Calculated properties

At the DFT (r2SCAN) level, the 119Sn Mössbauer spectrum of La₂Pt₆Sn (C2/m) shows a Sn isomer shift δ (vs. CaSnO₃ or SnO₂) of 1.38 mm/s, a Mössbauer quadrupole splitting of tin of 0.88 mm/s, an electric field gradient (EFG) V_zz at tin nuclei of -10.6 ×10²¹ V/m² and an asymmetry parameter η of the Sn EFG tensor of 0.14.
According to r²SCAN with HSE06 band edges, oxygen replacing nitrogen in LiSr₂(CN₂)Br₃ (Fd3̄m) (remark: further charges may be stable) has a zero-phonon line energy E_ZPL for capture of a hole by the defect with charge -1 of 3.66 eV, a d_FC (hole capture, initial charge state -1) of 1.39 eV, an average phonon energy ⟨ħω⟩ for hole trapping at a defect of charge -1 of 86 meV, a classical activation barrier to radiationless hole capture at a centre of charge -1 of 0.92 eV, a free-to-bound emission peak (radiative hole capture, initial q = -1) of 2.27 eV and an emission bandwidth at 300 K for hole capture by a center of charge -1 of 0.84 eV.
At the hybrid DFT (HSE06) level, the titanium interstitial in O-Ta glass (28.6 at.% Ta, balance O) (remark: this method missed its lab check; a learned potential made the glass; only 3 of 6 sites gave a value) shows a σ of the vertical level E − E_V over sites, q = +1 → +2 of 0.30 eV and a σ of the vertical level E − E_V over sites, q = 0 → +1 of 0.38 eV.
According to r²SCAN+rVV10, P4₂/nmc HfO₂ (001) on top of I4₁/a HfGeO₄ (001) has an interfacial work of separation of 2.99 J m-2, a shortest distance across the interface of 2.15 Å and an interface dipole of 0.476 eV.
At the r²SCAN + spin-orbit coupling level, conduction electrons in MgCdTe₂ (P3m1) shows a Seebeck coefficient at 600 K and a carrier concentration of 1e+18 cm⁻³ of -594 uV/K, a Seebeck coefficient at 600 K and a carrier concentration of 1e+19 cm⁻³ of -397 uV/K, a Seebeck coefficient at 600 K and a carrier concentration of 1e+20 cm⁻³ of -205 uV/K and a Seebeck coefficient at 600 K and a carrier concentration of 1e+21 cm⁻³ of -59 uV/K.
At the r²SCAN+rVV10 level, BaGdAgSe₃ (Cmcm) shows a cell volume per atom of 27.0 Å³ per atom.
At the r²SCAN+rVV10 level, NH₄CsI₂ (I4₁/amd) shows an electric field gradient (EFG) V_zz at iodine nuclei of 6.04 ×10²¹ V/m², an asymmetry parameter η of the I EFG tensor of 0.76, a size of the I NMR quadrupolar coupling C_Q of 101 MHz and a highest NQR transition frequency for I of 27.7 MHz.
According to DFT (r2SCAN), TiRh₂ (Cmmm) has a cell volume per atom of 14.2 Å³ per atom.
According to DFT (r2SCAN), Ni₃Sn₂ (R3̄m) has a distance between nearest nickel atoms of 2.52 Å and a Ni–Sn nearest-neighbor distance of 2.58 Å.
At the N12 level, Mn₂Fe₃Co₂Ni₃ (P4/mmm) (remark: doubtful: it includes the strain energy of another functional's geometry) shows a formation energy from the elements of 0.01 eV atom⁻¹.
At the DFT (r2SCAN) level, BiMg₂InO₆ (R3) (for T = 300 K) shows a frequency below which phonons contribute 50% of κ_L of 63 cm^-1 and a frequency below which phonons contribute 90% of κ_L of 108 cm^-1.
At the DFT (r2SCAN) level, GdIr2Ga2 (I4/mmm) (+1% uniaxial strain along [001]) shows a min. optical phonon freq. at Γ (imag. as negative) of 75.65 cm^-1.
According to r²SCAN+rVV10, MgCd4Te5 (I-4m2) (at 300 K) has a lattice thermal conductivity along the a axis of 3.7 W/mK, a lattice contribution to the b-axis thermal conductivity of 3.7 W/mK and a lattice thermal conductivity κ_l in the c direction of 3.0 W/mK.
According to r²SCAN+rVV10, Pm3̄m ZrIr₃ (111) on top of P6̄m2 MoP (0001) has an interfacial work of separation of 5.42 J m-2, a shortest distance across the interface of 2.46 Å and a contact potential difference Φ(film) − Φ(substrate) of 0.552 eV.
At the DFT (r2SCAN) level, Hf₀.₆₇Al₀.₂₂Ti₀.₁₁O₁.₈₉ glass (remark: a learned potential made the glass) shows a static relative permittivity ε_r of 17.985.
According to r²SCAN+rVV10, Mg₃HgBr₈ (R3̄m) has an n-type DOS effective mass of 0.37 m_0, a N_C (300 K) of 5.7e+18 cm⁻³, an energy separation to the next conduction band of 2.57 eV, an effective hole mass of 1.6 m_0, a valence-band density-of-states effective mass of 6.3 m_0 and a valence-band effective DOS at 300 K of 3.9e+20 cm⁻³.
According to r²SCAN+U and HSE06, Ag₂NiF₄ (Pbam) has an optical permittivity ε_opt of 3.00, an ionic contribution to the dielectric constant of 5.39, a RI of 1.73, an optical birefringence of 0.015, a normal-incidence reflectivity from ε_∞ of 0.072 and an electronic polarisability of 8.62 Å³ per formula unit.
According to DFT (r2SCAN), AlGe₅ (P6₃/mmc) has a density of 4.62 g/cm3, a decomposition energy ΔE_d (compound minus competing phases) of 268 meV/atom, an energy of cohesion of 3.56 eV atom⁻¹ and a density of states at the Fermi level of 0.42 per eV per atom.
According to DFT-PBEsol, SrCa3Rh4Sn4 (I4mm) has a cell volume per atom of 23.2 Å³ per atom.
At the rev-vdW-DF2 level, Ti₂WAl (Fm3̄m) shows a cell volume per atom of 15.9 Å³ per atom.
At the DFT (r2SCAN) level, LaTiNbO₆ (P3̄1c) shows an electric field gradient (EFG) V_zz at lanthanum nuclei of -5.03 ×10²¹ V/m², an asymmetry parameter η of the La EFG tensor of 0.00, a size of the La NMR quadrupolar coupling C_Q of 25.1 MHz, a highest NQR transition frequency for La of 5.37 MHz, an electric field gradient (EFG) V_zz at titanium nuclei of -0.166 ×10²¹ V/m² and an asymmetry parameter η of the Ti EFG tensor of 0.00.
According to DFT (r2SCAN), Ag4GeP10 (R3m) (at 300 K) has a median heat-carrier MFP of 51 nm, a median group velocity of heat-carrying phonons of 2.4 km s⁻¹ and a thermal-conductivity-weighted median phonon lifetime of 14 ps.
According to DFT (r2SCAN), W₂RhPt (Pmm2) has a DOS at E_F with SOC of 0.47 per eV per atom and a cohesion energy calculated with SO coupling of 6.60 eV atom⁻¹.
At the DFT (r2SCAN) level, AlSiCN (P3m1) shows a κ_L along a at 300 K (BTE, r2SCAN) of 334.33 W/mK, a κ_lat,b (300 K, BTE, r2SCAN) of 334.33 W/mK, a κ_L along c at 300 K (r2SCAN-BTE) of 231.84 W/mK, a MFP below which phonons contribute 50% of κ_lat at 300 K (r²SCAN, BTE) of 461.2 nm, a Tr(κ_L)/3 of the isotopically pure material at 300 K (BTE, r2SCAN functional) of 307.97 W/mK and a τ_4ph⁻¹/τ_tot⁻¹ for heat-carrying modes (r2SCAN-BTE, T = 300 K) of 1.6 %.